lithium strontium orthosilicate (P3_121, no. 152) / strained cells' levels (r²SCAN, without spin-orbit coupling) / hole deformation potential Ξh: 2.4 eV